Calculations on rhombohedral Zr3Pb2C2(0001) (R-3m) with r²SCAN yield a surface energy of 0.25 J/m².
With r²SCAN+U, we obtain for cubic Y2Ni2O7 (Fd-3m) a distance to the convex hull of 66 meV per atom and a density of 5.73 g/cm3.
As measured, CaAl2 (Fd-3m) has a bulk modulus of 47 GPa. With AM05, we obtain for C15 CaAl2 an incompressibility of 61 GPa.
Calculations on double perovskite Ca2MgWO6(10-1) (O termination above O, from the bulk band edges) with r²SCAN yield an E_vac − E_VBM of 7.27 eV.
With r²SCAN+D3(BJ)-ATM+SOC, we obtain for rhombohedral BiGa3S2Te4 (R3m) (remark: doubtful: it includes the strain energy of another functional's geometry) an E_f of -0.25 eV/atom.
With r²SCAN, we obtain for tetragonal Sc2NiPdC (P4/mmm) a density of electronic states at εF of 0.43 per eV per atom.
Calculations on diaboleite (Pb2Cu(OH)4Cl2) with r²SCAN+U+rVV10 yield an antiferromagnetic-to-paramagnetic transition temperature of 11 K, a mean-field estimate of the ordering temperature of 22 K, a Curie–Weiss θ of -23 K, a magnon bandwidth W of 11 meV, a maximum magnon velocity v_max of 7.2 km/s and a minimum spin-wave velocity of 0.64 km/s.
With r²SCAN, we obtain for orthorhombic Zr3Sb2Se (Immm) an average volume per atom of 23.6 Å3/atom.
Calculations on rhombohedral MgHPO3·6H2O (R3) with r²SCAN+rVV10 yield a calculated Eg (direct) of 6.35 eV.
Calculations on L-SbOF (Pnma) with r²SCAN+rVV10 yield an rms displacement of F along the a axis at 298 K of 0.129 angstrom, a F rms displacement from equilibrium along b, ⟨u_b²⟩^(1/2), at 298 K of 0.148 angstrom and an rms displacement of F along c at 298 K of 0.186 angstrom.
Calculations on orthorhombic ScSeAt (Pmmn) with HSE06 yield a calculated Eg (direct) of 2.08 eV, a calculated band gap with SOC of 1.39 eV and a calculated smallest direct gap including spin–orbit coupling (SOC) of 1.50 eV.
With r²SCAN, we obtain for a germanium-for-phosphorus substitution (site 1 of 3) in tetragonal Ga2Al3P5 (I-4m2) (1 in every 25 substituted) an a-axis length of 3.876 angstrom, a c of 27.38 angstrom, an average distance from the dopant site to its 4 nearest neighbors of 2.417 angstrom and a relative variation of the volume per atom of 0.609 %.